Calculated properties

When Ca2Rh4GaSn3 [#115] is calculated with r2SCAN, the unscreened plasma energy of free electrons is 4.07 eV, the least unscreened plasma energy over polarisations is 3.46 eV, the lowest plasmon is 12.42 eV, the plasmonic quality −ε1/ε2 at 633 nm is 0.55, the sunlight absorbed by an opaque piece is 36 % and the daylight through a 10 nm film is 33 %.